Computed values

DFT (r2SCAN) predicts that a (0001) slab of ScGaAl2O6 (scandium gallium aluminum oxide) in R3 has a surface energy γ of 1.45 J m⁻².
DFT (r2SCAN) predicts that the SrCa(O2)2 (100) surface in C2 (top layer half a plane of O, then O) has a surface energy γ of 1.28 J m⁻².
DFT (r2SCAN) predicts that the (102) surface of MgHgSi2N4 in I-4 has a surface energy γ of 1.99 J m⁻².
vdW-DF2 predicts that the Mg2Cd2S3Te (11-20) surface in P3m1 (6.3 Å film) (remark: doubtful: it includes the strain energy of another functional's geometry) has a surface energy γ of 0.39 J m⁻².